Zr4GaPN2 [P-6m2] / r²SCAN / average volume per atom 15.7 Å^3/atom
mitrofanovite Pt3Te4 / rev-vdW-DF2 / theoretical density 10.88 g cm⁻³ / energy above the lowest-energy combination of other phases -6 meV/atom / Fermi-level density of states 0.31 per eV per atom
Na3Sr2UO6 [C2/m] / r2SCAN+U / principal EFG component Vzz at the Sr site 6.76 ×10²¹ V/m² / asymmetry parameter η of the Sr EFG tensor 0.24 / absolute value of eQV_zz/h at the strontium nucleus 49.9 MHz / highest pure quadrupole resonance frequency of strontium 8.27 MHz
tetragonal MnRh6Pt [P4/mmm, tetragonal] / r²SCAN / bulk modulus B0 248 GPa
Mg30CoTiO32 [P4/mmm] / r2SCAN+U / absolute value of eQV_zz/h at the titanium nucleus 13.7 MHz / highest pure quadrupole resonance frequency of titanium 2.94 MHz
rhombohedral Li7TaO6 [R3, rhombohedral], +2.25% shear strain between [0001] and [11-20] / HSE06 / nearest-neighbor distance averaged over all atoms 1.913 Å / shortest Li–neighbor distance in the first coordination shell 1.850 Å / longest Li–neighbour distance in the first coordination sphere 2.077 Å
Ca2SbBr [P4/mmm] / HSE06 / theoretical smallest direct gap 0.738 eV
tetragonal RhIn2 [I4/mcm, tetragonal] / PBEsol / Debye temperature ΘD from the average sound velocity 261.6 K
NbV6Mo [Amm2] / r²SCAN / absolute value of eQV_zz/h at the molybdenum nucleus 0.657 MHz / highest pure quadrupole resonance frequency of molybdenum 0.194 MHz
Sc3NiRh2Sn3 [P-62m] / r²SCAN / Sc 3d contribution to N(EF) in states per eV per Sc atom 0.31 / Ni 3d contribution to N(EF) in states per eV per Ni atom 0.15 / Rh 4d contribution to N(EF) in states per eV per Rh atom 0.29 / Sn 5s contribution to N(EF) in states per eV per Sn atom 0.013 / Sn 5p contribution to N(EF) in states per eV per Sn atom 0.17
CaMgGe [P-62m] / HSE06 / theoretical bandgap energy 0.26 eV
triclinic C12H10Br2CdN2O4 [P-1, triclinic], on the lattice of C12H10Cl2CdN2O4 / DD-RSH-CAM / theoretical smallest direct gap 5.133 eV
monoclinic Bi12Se19 [P21/m, monoclinic] / r2SCAN+rVV10 / heat of formation -0.41 eV atom⁻¹
NiAs-type zirconium monotelluride / r²SCAN / theoretical bandgap energy 0.00 eV
cubic MgHg3Te4 [P-43m, cubic], interstitial tellurium, in the growth that favours it most / r2SCAN+rVV10 with HSE06 band edges / energy of formation for net charge +4 with the electron chemical potential at the VBM 1.72 eV / energy of formation for net charge +3 with the electron chemical potential at the VBM 1.22 eV / energy of formation for net charge +2 with the electron chemical potential at the VBM 0.90 eV / energy of formation for net charge +1 with the electron chemical potential at the VBM 1.33 eV / energy of formation for net charge 0 with the electron chemical potential at the VBM 1.53 eV
monoclinic Rb4Zr3Te16 [C2/c, monoclinic] / r2SCAN+rVV10 / distance to the convex hull 0.0 meV/atom / E_coh per atom 3.51 eV atom⁻¹ / theoretical density 5.34 g cm⁻³ / formation energy E_f calculated with spin–orbit coupling (SOC) -0.834 eV atom⁻¹
BaIn2Ga2 [I4/mmm], +2.4% biaxial strain in the (110) plane / r²SCAN / theoretical bandgap energy 0.00 eV
hexagonal ZrPdZn4 [P6/mmm, hexagonal] / r²SCAN / average QTAIM charge of Zr 1.51 e / average QTAIM charge of Pd -0.78 e / average QTAIM charge of Zn -0.18 e
monoclinic lutetium oxyhydroxide (LuO(OH)) [P21/m, monoclinic] / r²SCAN / distance to the convex hull 0.0 meV/atom / E_coh per atom 5.93 eV atom⁻¹ / theoretical density 8.36 g cm⁻³
clathrate-I Ba4Au3Si20 / r²SCAN / mean force-constant self-term for Ba 50 N/m / mean force-constant self-term for Au 121 N/m / mean force-constant self-term for Si 160 N/m
rhombohedral CdIn2SnO6 [R-3, rhombohedral] / HSE06 / theoretical bandgap energy 2.52 eV
tetragonal PuAu2Si2 [I4/mmm, tetragonal] / r²SCAN / volume-normalized absorption cross section of a small nanosphere in water (400–700 nm) 15 μm²/μm³ / volume-normalized absorption cross section of a small nanosphere in water (700–1350 nm) 5.7 μm²/μm³
spinel zinc cobaltite / LDA / heat of formation -1.52 eV atom⁻¹
monoclinic PbSn2ZnTe4 [P2/m, monoclinic] / PET-OMat-S (machine-learned potential) (remark: without LO-TO splitting) / maximum zone-center phonon frequency (no LO-TO splitting) 117 cm⁻¹
hexagonal Ga2CuAgO4 [P-6m2, hexagonal] / MACE-MPA-0 (machine-learned potential) (remark: without LO-TO splitting) / maximum zone-center phonon frequency (no LO-TO splitting) 660 cm⁻¹
orthorhombic RbTl4Cl5 [Immm, orthorhombic] / r2SCAN+rVV10 / hole effective mass along [010] 0.46 m0 / hole mass along the a-axis 0.71 m0 / hole effective mass along c 12 m0
hexagonal RbNbS2 [P-6m2, hexagonal] / r²SCAN (remark: doubtful) / average electron effective mass 0.45 m0
ThH2Br2 [R-3m] / r2SCAN+rVV10 / electron occupation of the 6d subshell per thorium atom 2.3 / electron occupation of the 5f subshell per thorium atom 0.6 / band center ε_5f − E_VBM of occupied Th states -1.06 eV / electron occupation of the 1s subshell per hydrogen atom 1.0 / band center ε_1s − E_VBM of occupied H states -2.38 eV / electron occupation of the 4p subshell per bromine atom 5.3
rhombohedral InGeS [R-3m, rhombohedral] / r2SCAN+rVV10 / lowest optical phonon frequency at Γ (imaginary shown as negative) 43.42 cm⁻¹
trigonal CsPbScF6 [P312, trigonal] / HSE06 / theoretical bandgap energy 6.15 eV
C2/c SrAl4O7(001) on Fm-3m BaS(100) / r2SCAN+rVV10 with HSE06 band edges / valence-band edge of SrAl4O7 above that of BaS -1.03 eV / conduction-band edge of SrAl4O7 above that of BaS 1.50 eV
rhombohedral Co2NiPdAl4 [R-3m, rhombohedral] / r²SCAN / real permittivity ε′ at 633 nm 3.5 / dielectric loss factor ε″ at 633 nm wavelength 11